Simulation summary

* 29 nm Si:P ([P] = 5×10²⁰ cm⁻³) on Si:Ga ([Ga] = 3×10¹⁷ cm⁻³) after a 1250 °C/0.0043 s anneal: r²SCAN solubility by mass action in a pair-diffusion simulation surface active concentration C$_{act}$ 32.3 10¹⁹ cm⁻³